Computed values

[r2SCAN+rVV10] I6K2Re (P2_1/c, monoclinic), temperature: 300 K: lattice thermal conductivity along the a axis within a single 100 nm grain = 0.26 W m-1 K-1, lattice thermal conductivity along the b axis within a single 100 nm grain = 0.29 W m-1 K-1, lattice thermal conductivity along the c axis within a single 100 nm grain = 0.29 W m-1 K-1
[DFT-r2SCAN] IrP2 (P2_1/c, monoclinic), temperature: 600 K: lattice thermal conductivity along the a axis within a single 100 nm grain = 9.8 W m-1 K-1, lattice thermal conductivity along the b axis within a single 100 nm grain = 12 W m-1 K-1, lattice thermal conductivity along the c axis within a single 100 nm grain = 11 W m-1 K-1
[DFT-r2SCAN] InO6RhSr3 (R-3c, rhombohedral), temperature: 300 K: lattice thermal conductivity along the a axis within a single 100 nm grain = 3.1 W m-1 K-1, lattice thermal conductivity along the b axis within a single 100 nm grain = 3.1 W m-1 K-1, lattice thermal conductivity along the c axis within a single 100 nm grain = 5.8 W m-1 K-1
[DFT-r2SCAN] La3MnInS7 (P63), at 600 K: lattice thermal conductivity along the a axis within a single 100 nm grain = 0.61 W m-1 K-1, lattice thermal conductivity along the b axis within a single 100 nm grain = 0.61 W m-1 K-1, lattice thermal conductivity along the c axis within a single 100 nm grain = 0.83 W m-1 K-1
[r2SCAN+rVV10] Ba2S2Te2Zr (I4/mmm, tetragonal), temperature: 600 K: lattice thermal conductivity along the a axis within a single 100 nm grain = 1.6 W m-1 K-1, lattice thermal conductivity along the b axis within a single 100 nm grain = 1.6 W m-1 K-1, lattice thermal conductivity along the c axis within a single 100 nm grain = 0.54 W m-1 K-1
[DFT-r2SCAN] Mg3MoN4 (C2/m, monoclinic), temperature: 300 K: lattice thermal conductivity along the a axis within a single 100 nm grain = 11 W m-1 K-1, lattice thermal conductivity along the b axis within a single 100 nm grain = 7.8 W m-1 K-1, lattice thermal conductivity along the c axis within a single 100 nm grain = 7.9 W m-1 K-1
[DFT-r2SCAN] X2-Er2O5Si (C2/c, monoclinic), temperature: 300 K: lattice thermal conductivity along the a axis within a single 100 nm grain = 2.3 W m-1 K-1, lattice thermal conductivity along the b axis within a single 100 nm grain = 2.8 W m-1 K-1, lattice thermal conductivity along the c axis within a single 100 nm grain = 2.4 W m-1 K-1
[r2SCAN+rVV10] CuLaSe2 (P2/m, monoclinic), temperature: 300 K: lattice thermal conductivity along the a axis within a single 100 nm grain = 0.99 W m-1 K-1, lattice thermal conductivity along the b axis within a single 100 nm grain = 1.7 W m-1 K-1, lattice thermal conductivity along the c axis within a single 100 nm grain = 1.3 W m-1 K-1
[r2SCAN+U] Ca2NbMoO6 (P21/c), at 600 K: lattice thermal conductivity along the a axis within a single 100 nm grain = 2.8 W m-1 K-1, lattice thermal conductivity along the b axis within a single 100 nm grain = 2.6 W m-1 K-1, lattice thermal conductivity along the c axis within a single 100 nm grain = 2.8 W m-1 K-1
[DFT-r2SCAN] Au4S3Tl2 (Pmmn, orthorhombic), temperature: 300 K: lattice thermal conductivity along the a axis within a single 100 nm grain = 0.72 W m-1 K-1, lattice thermal conductivity along the b axis within a single 100 nm grain = 0.27 W m-1 K-1, lattice thermal conductivity along the c axis within a single 100 nm grain = 0.32 W m-1 K-1
[DFT-r2SCAN] MgO4Te (Cmmm, orthorhombic), temperature: 300 K: lattice thermal conductivity along the a axis within a single 100 nm grain = 14 W m-1 K-1, lattice thermal conductivity along the b axis within a single 100 nm grain = 5.4 W m-1 K-1, lattice thermal conductivity along the c axis within a single 100 nm grain = 30 W m-1 K-1
[r2SCAN+rVV10] Cs2Pd3S4 (Fmmm, orthorhombic), temperature: 300 K: lattice thermal conductivity along the a axis within a single 100 nm grain = 3.6 W m-1 K-1, lattice thermal conductivity along the b axis within a single 100 nm grain = 3.5 W m-1 K-1, lattice thermal conductivity along the c axis within a single 100 nm grain = 0.49 W m-1 K-1
[DFT-r2SCAN] monoclinic Ga2S3 (Cc), at 300 K: lattice thermal conductivity along the a axis within a single 100 nm grain = 4.9 W m-1 K-1, lattice thermal conductivity along the b axis within a single 100 nm grain = 3.8 W m-1 K-1, lattice thermal conductivity along the c axis within a single 100 nm grain = 5.2 W m-1 K-1
[r2SCAN+U] La2CoHfO6 (P21/c), at 600 K: lattice thermal conductivity along the a axis within a single 100 nm grain = 1.9 W m-1 K-1, lattice thermal conductivity along the b axis within a single 100 nm grain = 1.6 W m-1 K-1, lattice thermal conductivity along the c axis within a single 100 nm grain = 1.8 W m-1 K-1
[DFT-r2SCAN] Mg6CdZnO8 (P4/mmm), at 600 K: lattice thermal conductivity along the a axis within a single 100 nm grain = 3.9 W m-1 K-1, lattice thermal conductivity along the b axis within a single 100 nm grain = 3.9 W m-1 K-1, lattice thermal conductivity along the c axis within a single 100 nm grain = 3.6 W m-1 K-1
[r2SCAN+U] CoGeO6Te (P-31c, trigonal), temperature: 300 K: lattice thermal conductivity along the a axis within a single 100 nm grain = 8.9 W m-1 K-1, lattice thermal conductivity along the b axis within a single 100 nm grain = 8.9 W m-1 K-1, lattice thermal conductivity along the c axis within a single 100 nm grain = 5.5 W m-1 K-1